1. Pd2Pt (space group P-3m1): optB86b-vdW enthalpy of formation 0.0 eV/atom
2. Rb5CuO2Te (space group P4/mmm): r2SCAN+rVV10 mean Rb on-site force constant 32 N/m, mean Cu on-site force constant 216 N/m, mean O on-site force constant 135 N/m, mean Te on-site force constant 39 N/m
3. Nb<sub>4</sub>AmKO<sub>12</sub> (space group Amm2, #38): r2SCAN mean atomic volume 14 Å³/atom
4. Sn<sub>2</sub>AuPdLa (space group P2<sub>1</sub>/m, #11), 119Sn Mössbauer spectroscopy: r2SCAN average Mössbauer isomer shift (IS) referenced to CaSnO<sub>3</sub> or SnO<sub>2</sub> 1.78 mm/s